Simulation summary

| formula | symmetry | theory | result |
|---|---|---|---|
| cubic dilithium sulfide | - | PBEsol | unit-cell volume 180.9 Å³; number of atoms in the cell 12 |
| B1 Ge1 Li1 Se4 | I-4, No. 82 | PBEsol | cell volume (14 atoms) 309.7 Å³ |